DFT results

## Hf3N4 (No. 12), native hafnium interstitial (Hf_i), at the allowed chemical potentials that minimize its formation energy
r²SCAN with HSE06 band edges results
remark: further charges may be stable
formation energy (EF = Eg/2): -2.48 eV

## SrGa2O4 (No. 4), native gallium interstitial (Ga_i), at the allowed chemical potentials that minimize its formation energy
r²SCAN with HSE06 band edges results
remark: further charges may be stable
formation energy (EF = Eg/2): -0.08 eV

## double perovskite Ba2YSbO6 (No. 225), vacancy on the barium sublattice (V_Ba), at the allowed chemical potentials that minimize its formation energy
r²SCAN with HSE06 band edges results
remark: further charges may be stable
formation energy (EF = Eg/2): -0.22 eV

## SrCa3Hf4O12 (No. 6), lithium incorporated on the strontium sublattice (Li_Sr), at the allowed chemical potentials that minimize its formation energy
r²SCAN with HSE06 band edges results
remark: further charges may be stable
formation energy (EF = Eg/2): -0.20 eV

## La2CuGaSe5 (No. 36), nitrogen incorporated on the selenium sublattice (N_Se), 4a site (0, 0.29, 0.03), most favorable growth conditions for the defect
r²SCAN+rVV10 with HSE06 band edges results
formation energy (EF = Eg/2): 2.32 eV

## Cu2ZnSiS4 (No. 31), vacancy on the zinc sublattice (V_Zn), at the allowed chemical potentials that minimize its formation energy
r²SCAN with HSE06 band edges results
remark: further charges may be stable
formation energy (EF = Eg/2): -0.04 eV

## chalcopyrite InAlAs2, tin incorporated on the indium sublattice (Sn_In), at the allowed chemical potentials that minimize its formation energy
r²SCAN+rVV10 with HSE06 band edges results
remark: further charges may be stable
formation energy (EF = Eg/2): 0.15 eV

## Bi4V2O11 (P-1), Eu on Bi's site, site 2i at 0.25 0.47 0.66, in the growth that favours it most
r²SCAN with HSE06 band edges results
formation energy (EF = Eg/2): 0.21 eV

## Mg3WN4 (No. 31), vacancy on the nitrogen sublattice (V_N), 2a site (0, 0.14, 0.6), most favorable growth conditions for the defect
r²SCAN with HSE06 band edges results
remark: further charges may be stable
formation energy (EF = Eg/2): 1.88 eV

## Zn3In2Se6 (No. 146), selenium antisite on the zinc site (Se_Zn), at the allowed chemical potentials that minimize its formation energy
r²SCAN+rVV10 with HSE06 band edges results
remark: further charges may be stable
formation energy (EF = Eg/2): 1.35 eV

## BaZrO3 (No. 167), vacancy on the barium sublattice (V_Ba), at the allowed chemical potentials that minimize its formation energy
r²SCAN with HSE06 band edges results
formation energy (EF = Eg/2): 0.36 eV

## La2Si2O7 (C2/m), As on Si's site, in the growth that favours it most
r²SCAN with HSE06 band edges results
formation energy (EF = Eg/2): 1.07 eV

## BaSrAg2Te2F2 (P4mm), O on F's site, in the growth that favours it most
r²SCAN with HSE06 band edges results
formation energy (EF = Eg/2): -0.45 eV

## MgCd2Se2S (No. 36), chromium incorporated on the magnesium sublattice (Cr_Mg), at the allowed chemical potentials that minimize its formation energy
r²SCAN+rVV10 with HSE06 band edges results
formation energy (EF = Eg/2): 0.75 eV

## Ca2(Se2O5)(SeO3) (No. 2), native calcium interstitial (Ca_i), at the allowed chemical potentials that minimize its formation energy
r²SCAN with HSE06 band edges results
remark: further charges may be stable
formation energy (EF = Eg/2): 3.34 eV

## MgAl2O4 (No. 63), hydrogen in an interstitial position (H_i), at the allowed chemical potentials that minimize its formation energy
r²SCAN with HSE06 band edges results
remark: further charges may be stable
formation energy (EF = Eg/2): 1.87 eV